Computed values

Calculations on the (001) monoclinic Sr8Fe3N8 surface (No. 12) (outermost layer Fe, subsurface Sr and, on the other side, outermost layer Sr, subsurface N and N) with r2SCAN meta-GGA yield a mean surface energy of 0.98 J/m² and a mean tensile surface stress averaged over directions of 0.9 N/m.

With r2SCAN meta-GGA, we obtain for the (100) tetragonal Co5Al4Si surface (No. 123) (outermost layer 5 Co, subsurface Al4Si and, on the other side, outermost layer Al4Si, subsurface 5 Co) a mean surface energy of 2.71 J/m² and a mean tensile surface stress averaged over directions of 2.5 N/m.

Calculations on the (001) monoclinic VMo2S4 surface (No. 12) (outermost layer a half-occupied layer of S, subsurface V and, on the other side, outermost layer a half-occupied layer of S, subsurface Mo) with r2SCAN meta-GGA yield a mean surface energy of 1.28 J/m² and a mean tensile surface stress averaged over directions of 0.8 N/m.

With r2SCAN meta-GGA, we obtain for the (001) orthorhombic HfNb2C2 surface (No. 71) (outermost layer C, subsurface Nb and, on the other side, outermost layer Hf, subsurface C) a mean surface energy of 2.93 J/m² and a mean tensile surface stress averaged over directions of 0.0 N/m.

With r2SCAN meta-GGA, we obtain for the (111) B2 GdCd surface (outermost layer Cd, subsurface Gd and, on the other side, outermost layer Gd, subsurface Cd) a mean surface energy of 1.11 J/m² and a mean tensile surface stress averaged over directions of 0.7 N/m.

With r2SCAN meta-GGA, we obtain for the (100) orthorhombic CaMg4Ag surface (No. 51) (outermost layer CaMgAg, subsurface Mg and, on the other side, outermost layer Mg, subsurface Mg and Mg) a mean surface energy of 0.84 J/m² and a mean tensile surface stress averaged over directions of 0.4 N/m.

Calculations on the (001) surface of C4H14Br4N2Pb (P-1) (ending in 2 H over 2 H and N and, on the other side, ending in 2 Br over 2 Pb, 2 Br, 2 H, 2 H and N) with r2SCAN+rVV10 yield a mean surface energy of 0.26 J/m² and a mean tensile surface stress averaged over directions of 0.1 N/m.

With r2SCAN meta-GGA, we obtain for the (111) surface of Ti4ZnGa3 (Fmmm) (ending in Zn over Ti and, on the other side, ending in Ti over Ga, Ti, Ga, Ti and Ga) a mean surface energy of 2.02 J/m² and a mean tensile surface stress averaged over directions of 1.8 N/m.

Calculations on the (110) tetragonal Sc3CuO surface (No. 127) (outermost layer Sc, subsurface Sc2O2 and, on the other side, outermost layer Sc2Cu2, subsurface Sc) with r2SCAN meta-GGA yield a mean surface energy of 1.35 J/m² and a mean tensile surface stress averaged over directions of 1.4 N/m.

With r2SCAN meta-GGA, we obtain for the (11-20) hexagonal SrAu6In4 surface (No. 174) (outermost layer a half-occupied layer of In, subsurface In and Au and, on the other side, outermost layer a half-occupied layer of In, subsurface SrIn) a mean surface energy of 0.69 J/m² and a mean tensile surface stress averaged over directions of 0.7 N/m.

With r2SCAN meta-GGA, we obtain for the (101) tetragonal CaPtCuSi2 surface (No. 119) (outermost layer Ca, subsurface Pt and, on the other side, outermost layer Cu, subsurface Si) a mean surface energy of 1.22 J/m² and a mean tensile surface stress averaged over directions of 0.7 N/m.

Calculations on the (0001) kagome FeSn surface (outermost layer 2 Sn, subsurface Fe3Sn and, on the other side, outermost layer Fe3Sn, subsurface 2 Sn) with r2SCAN meta-GGA yield a mean surface energy of 1.02 J/m² and a mean tensile surface stress averaged over directions of 2.2 N/m.